Computed values

| crystal | space group | method | result |
|---|---|---|---|
| CoGa4N5 | P3m1 | DFT (PBEsol) | cell volume V 436.8 Å³; number of formula units Z 4 |
| Ag4In4Te3Se5 | P1 | hybrid DFT (HSE06) | cell volume V 487.0 Å³; number of formula units Z 1 |
| K3Na3MgCl8 | R-3m | r2SCAN+rVV10 | cell volume V (hexagonal axes) 1190 Å³; number of formula units Z 3 |
| BaScLiTe₃ | P2₁/m | DFT (r2SCAN) | cell volume V (Z = 2) 382.0 Å³ |
| Ag₃CuBr₄ | R3̄m | GFN1-xTB (tight binding) | cell volume V (hexagonal axes) 569.0 Å³; number of formula units Z 3 |
| Cd₂Bi₂S₄IBr | Cm | DFT (PBEsol) | cell volume V (20 atoms) 504.2 Å³ |
| V₃CrPt₁₂ | P4/mmm | DFT (r2SCAN) | cell volume V (Z = 1) 236.6 Å³ |
| IrCuAs2I2 | P21/c | PBE+D3(BJ) | cell volume V 257.3 Å³; number of atoms in the cell 12 |
| CdZn₄O₅ | Imm2 | DFT (PBEsol) | cell volume V (20 atoms) 252.1 Å³ |
| Re | Im-3m | DFT (r2SCAN) | cell volume V 29.68 Å³; number of atoms in the cell 2 |
| B1 CdTe | - | DFT (PBEsol) | cell volume V 215.8 Å³; number of formula units Z 4 |
| B1 CaSe | - | AM05 | cell volume V 204.2 Å³; number of atoms in the cell 8 |
| NiAl₂ | P3̄m1 | DFT (PBEsol) | cell volume V 40.42 Å³; number of atoms in the cell 3 |
| Li2NaGa2 | I4/mmm | DFT (PBEsol) | cell volume V 206.7 Å³; number of atoms in the cell 10; volume per atom 20.67 Å³ |
| TbCuSi2 | Cmcm | DFT (r2SCAN) | cell volume V (16 atoms) 269.3 Å³ |
| Hf2N2Se | P63/mmc | SevenNet-0+D3(BJ) (machine-learned potential) | cell volume V 147.6 Å³; number of atoms in the cell 10 |